Within r2SCAN+D4, Cs3Bi2I6Cl3 (P-3m1) is found to have a volume of the unit cell (14 atoms) of 596.8 Å³.
Within r2SCAN, zirconium dialuminide (Fd-3m) is found to have a cell volume V of 422.2 Å³, a number of formula units Z of 8 and a volume per atom of 17.59 Å³.
LiLaGeS4 (P2_1) was studied in r2SCAN, where its cell volume V equals 350.7 Å³ and its number of formula units Z equals 2.
Mg3Sn (Pm-3m) was studied in PET-MAD-S 1.6 (machine-learned potential), where its conventional cell volume (4 atoms) equals 88.41 Å³.
CuFeOS (P3m1) was studied in CHGNet 0.3.0 (machine-learned potential) (remark: not the ground state), where its unit cell volume (Z = 1) equals 60.78 Å³.
Within r2SCAN, Ba4CoTi3O11 (P4/mmm) is found to have a volume of the unit cell (19 atoms) of 253.7 Å³ and a volume per atom of 13.35 Å³.
Within PBEsol, wurtzite cadmium oxide is found to have a unit cell volume of 65.18 Å³, a number of atoms in the cell of 4 and a volume per atom of 16.29 Å³.
Within PBE0, Hf12Sn3TcO32 (C2) is found to have a cell volume V of 1163 Å³ and a number of atoms in the cell of 96.
Within r2SCAN, BaIn2O4 (P21/c) is found to have a cell volume (Z = 8) of 829.4 Å³.
LaPtAu2 (C2/c) was studied in r2SCAN, where its volume of the conventional unit cell (16 atoms) equals 346.4 Å³.
Within PBEsol, Cs2Cd2SSe2 (C2/m) is found to have a conventional cell volume (Z = 2) of 455.6 Å³.
NaCaHCl2 (P4/nmm) was studied in r2SCAN, where its volume of the unit cell (Z = 2) equals 190.9 Å³ and its volume per atom equals 19.09 Å³.
Pt6Cu5B (Immm) was studied in r2SCAN, where its unit cell volume equals 312.7 Å³ and its number of formula units Z equals 2.
B20 cobalt monosilicide was studied in r2SCANh, where its unit cell volume equals 82.88 Å³, its number of formula units Z equals 4 and its volume per atom equals 10.36 Å³.
Within r2SCAN, Bi4GeO7Te (Pmc2_1) is found to have a conventional cell volume of 441.2 Å³ and a number of formula units Z of 2.
Mg2ZrTiO6 (C2/m) was studied in rigid-ion Morse (force field), where its unit cell volume equals 222.4 Å³ and its number of formula units Z equals 2.
Within Stillinger-Weber (force field), HgZnTe2 (P3m1) is found to have a conventional cell volume of 370.6 Å³ and a number of formula units Z of 3.
silicon diselenide (I-42d) was studied in PET-MAD-S 1.6 (machine-learned potential), where its volume of the conventional unit cell equals 313.8 Å³ and its number of formula units Z equals 4.
Within PET-OMat-S (machine-learned potential), UCu2Si2 (I4/mmm) is found to have a cell volume of 156.2 Å³ and a number of atoms in the cell of 10.
Within r2SCAN+rVV10, NaCuZrTe3 (Pnma) is found to have a unit cell volume (24 atoms) of 646.6 Å³.
Within PBEsol, NiPd2Zn (P4/mmm) is found to have a unit-cell volume of 52.30 Å³ and a number of atoms in the cell of 4.
La2Lu3Pd2Ag2 (I4/mmm) was studied in r2SCAN, where its unit-cell volume equals 431.3 Å³, its number of formula units Z equals 2 and its volume per atom equals 23.96 Å³.
K2Ce(PO4)2 (I4_1/amd) was studied in r2SCAN+D3, where its unit cell volume equals 825.2 Å³ and its number of formula units Z equals 4.
W2RuIr (I4/mmm) was studied in optB88-vdW, where its conventional cell volume equals 121.1 Å³, its number of atoms in the cell equals 8 and its volume per atom equals 15.14 Å³.
Ba2Cu2ZrSe5 (C2/m) was studied in r2SCAN+rVV10, where its unit cell volume equals 493.2 Å³, its number of atoms in the cell equals 20 and its volume per atom equals 24.66 Å³.
Li7AsN4 (P4_2/nmc) was studied in r2SCAN, where its unit cell volume (Z = 2) equals 217.0 Å³.
Within MACE-MPA-0 (machine-learned potential), BaCu2Al (R-3m) is found to have a unit cell volume (hexagonal axes, 12 atoms) of 281.1 Å³ and a volume per atom of 23.42 Å³.
Within r2SCAN, CaAl2Se4 (Cccm) is found to have a cell volume V of 711.7 Å³, a number of formula units Z of 4 and a volume per atom of 25.42 Å³.
AlB2-type VB2 (P6/mmm) was studied in r2SCAN+rVV10, where its volume of the conventional unit cell (3 atoms) equals 23.27 Å³ and its volume per atom equals 7.757 Å³.
Pd4Ni2SnGe2 (Pm) was studied in MACE-MPA-0 (machine-learned potential), where its conventional cell volume (Z = 1) equals 136.0 Å³.
ZrNbO2Cl4 (P-1) was studied in r2SCAN+D4, where its unit-cell volume (16 atoms) equals 341.6 Å³ and its volume per atom equals 21.35 Å³.
AuScO2 (R-3m) was studied in r2SCANh, where its cell volume (hexagonal axes) equals 164.9 Å³ and its number of atoms in the cell equals 12.